{"formula": "orthorhombic PdF₄", "sg": "Fdd2, orthorhombic", "xc": "r2SCAN + SOC", "SOC-induced valence-band spin splitting [meV]": 2, "energy separation of the spin-split conduction bands [meV]": 8}
{"formula": "K2MoOS3", "sg": "Pnma", "xc": "r2SCAN + SOC", "SOC-induced valence-band spin splitting [meV]": 0.00, "α (VB spin splitting) [eV Å]": 0.00, "energy separation of the spin-split conduction bands [meV]": 0.00, "spin-splitting coefficient αCB [eV Å]": 0.00}
{"formula": "monoclinic Cs₃KBi₂O₅", "sg": "Cm, monoclinic", "xc": "r2SCAN + SOC", "SOC-induced valence-band spin splitting [meV]": 0.00, "energy separation of the spin-split conduction bands [meV]": 96, "spin-splitting coefficient αCB [eV Å]": 0.27}